Calculated properties

* δ-WN (space group P-6m2): PBEsol conventional cell volume (2 atoms) 20.13 Å³
* YRhGeH (space group P4/nmm, tetragonal): r²SCAN unit cell volume 120.1 Å³, number of formula units Z 2
* VMoN2 (space group P6_3/mmc, hexagonal): PET-OMat-S (machine-learned potential) unit-cell volume 74.60 Å³, number of formula units Z 2
* titanium(IV) oxybromide (space group C2/m, monoclinic): HSE06+D3 cell volume 336.0 Å³, number of formula units Z 4